Q: What does r2SCAN+rVV10 give for NaY<sub>6</sub>Bi<sub>2</sub>MgTe<sub>6</sub> (P3m1, #156)?
A: The calculated band gap E<sub>g</sub> is 0.00 eV.

Q: What does vdW-DF give for Zr3Si2 (P4/mbm)?
A: The DOS near E<sub>F</sub> (about ±0.4 eV) is 0.723 states/eV per atom.